Computed values

Q: What does rVV10 give for Pt3S3Se5Ta (space group #156)?
A: The unit-cell volume is 257.6 Å³, the number of atoms in the cell is 12 and the volume per atom is 21.47 Å³.

Q: What does r²SCAN give for La2O7Pt2 (space group #227)?
A: The unit-cell volume is 1170 Å³ and the number of atoms in the cell is 88.

Q: What does r²SCAN give for SeZn (space group #194)?
A: The unit-cell volume is 75.84 Å³ and the number of atoms in the cell is 4.

Task: estimate the PBEsol+U result for Pb2SnTiO6 (space group Fm-3m).
Answer: unit-cell volume 511.6 Å³ and number of formula units Z 4